Computed values

Within r²SCAN+U, farringtonite-type cobalt orthophosphate is found to have an average discharge voltage to a 1.5 V cutoff vs. Li metal of 2.68 V, a specific capacity Q for Li at potentials ≥ 1.5 V of 438 mAh/g, a volume expansion on discharge to 1.5 V vs. Li metal of 16 % and a fraction of the capacity that full reduction of Co could account for of 100 %.